Crystal & Space group & Case & Theory & Remark & Result & measured \\
\hline
Zn$_{2}$Sn$_{2}$SbAs$_{3}$ & C2, #5 & - & r²SCAN+rVV10 & - & electric field gradient V$_{zz}$ at Zn 0.99 ×10²¹ V/m²; zinc electric field gradient (EFG) asymmetry parameter 0.47; Zn quadrupolar coupling constant C$_{Q}$ (absolute value) 2.92 MHz; highest-frequency Zn NQR line 0.841 MHz; electric field gradient V$_{zz}$ at Sn -2.50 ×10²¹ V/m²; tin electric field gradient (EFG) asymmetry parameter 0.29 & - \\
Ni$_{2}$Cu & I4/mmm, #139 & - & r²SCAN & - & calculated energy gap 0.0 eV & - \\
TiO$_{2}$ glass & - & Cd$_\text{Ti}$ & HSE06 & this method missed its lab check; a learned potential made the glass; only 2 of 6 sites gave a value & SD of vertical charge transition level from E$_{VBM}$ across defect sites (q: -1 → -2) 0.09 eV & - \\
SrHfO$_{3}$ & Imma, #74 & - & r²SCAN & - & G-modulus 89.4 GPa; modulus of elasticity 228 GPa; Poisson's ratio σ 0.27; mass per unit volume 7.63 g/cm³; bulk modulus of elasticity 167 GPa; A$_{U}$ 0.22 & SrHfO3 (orthorhombic perovskite, Pnma): shear modulus 87.9 GPa (ceramic, 298 K, 91% dense, ultrasonic pulse-echo); SrHfO3 (perovskite): density 7.74 g/cm³ (from unit-cell volume); SrHfO3 (perovskite, Pnma): Young's modulus 220 GPa (polycrystal, 91% dense) \\
RaSr5O6 & C2/m & - & r²SCAN & - & electric field gradient V$_{zz}$ at Ra 5.57 ×10²¹ V/m²; radium electric field gradient (EFG) asymmetry parameter 0.41 & - \\
La2AgAu4Si3 & P-4m2 & - & r²SCAN & - & interband imaginary permittivity ε″ at 3 eV 12; interband imaginary permittivity ε″ at 5 eV 7.1 & - \\
Sr$_{2}$AgCuSe$_{2}$F$_{2}$ & P-4m2, #115 & - & r²SCAN & - & shortest Sr–F distance 2.49 angstrom; shortest Ag–Se distance 2.66 angstrom; shortest Cu–Se distance 2.66 angstrom & - \\
Hg$_{3}$ZnSeTe$_{3}$ & Cm, #8 & - & PBEsol & - & lowest q = 0 optical phonon frequency ν$_{opt}$ (minus sign if imaginary) 17.44 cm⁻¹ & - \\
SrGe3Se4 & Pm & - & r²SCAN+rVV10 and r²SCAN & - & elastic constant C$_{11}$ 55.0 GPa; elastic constant C$_{12}$ 36.3 GPa; elastic constant C$_{13}$ 20.4 GPa; elastic constant C$_{22}$ 81.7 GPa; elastic constant C$_{23}$ 16.6 GPa; elastic constant C$_{33}$ 66.2 GPa & - \\
Hf5Fe2Cu & P4/mmm & - & r²SCAN & - & ΔH$_{f}$ -0.1 eV per atom & - \\
Hf$_{3}$Cu$_{2}$Ga$_{4}$ & C2/m, #12 & - & r²SCAN & - & N(E$_{F}$) including spin-orbit coupling 0.38 per eV per atom & - \\
a-SiO$_{2}$/largely crystalline HfO$_{2}$ with a layer of (Al,Ga)O$_{x}$, Al:Ga = 50:50 & - & - & r²SCAN & a learned potential made the glass & V$_{t}$ shift 0.173 V; Δt (thickness added to the stack) 2.043 angstrom; (E − E$_{crystalline}$ oxide) per cation 0.372 eV & - \\
ZnInAlO4 & Cmcm & electrons & HSE06 + spin-orbit coupling & - & maximum power factor divided by relaxation time at 300 K 2.3 ×10¹⁰ W/(m K² s); maximum power factor divided by relaxation time at 600 K 6.2 ×10¹⁰ W/(m K² s); maximum power factor divided by relaxation time at 900 K 11 ×10¹⁰ W/(m K² s) & - \\
Ba4Ga & I4/m & (001) surface, 12.5 Å film & PBEsol & - & specific surface energy 0.5 J/m2 & - \\
AsPO$_{5}$ & P2$_{1}$2$_{1}$2$_{1}$, #19 & free holes & r²SCAN + spin-orbit coupling & The holes are so heavy that they may hop rather than move in bands, which the calculation assumes & Seebeck coefficient S at T = 300 K and doping concentration 1e+18 cm⁻³ 769 μV K⁻¹; Seebeck coefficient S at T = 300 K and doping concentration 1e+19 cm⁻³ 571 μV K⁻¹; Seebeck coefficient S at T = 300 K and doping concentration 1e+20 cm⁻³ 372 μV K⁻¹; Seebeck coefficient S at T = 300 K and doping concentration 1e+21 cm⁻³ 172 μV K⁻¹ & - \\
γ-Na$_{2}$BeF$_{4}$ & Pnma, #62 & temperature: 300 K & r²SCAN & - & phonon thermal conductivity in the a direction inside one 100 nm grain 1.6 W/m-K; phonon thermal conductivity in the b direction inside one 100 nm grain 2.5 W/m-K; phonon thermal conductivity in the c direction inside one 100 nm grain 2.7 W/m-K & - \\